DFT results

When C12H12GdNaO12 (C2221) is calculated with HSE06, the computed direct band gap is 3.78 eV. We ran r²SCAN on Ba₂MgIrO₆ (Fm3̄m) and found that its computed direct band gap is 0.62 eV and its computed electronic band gap E_g with SOC included is 0.53 eV.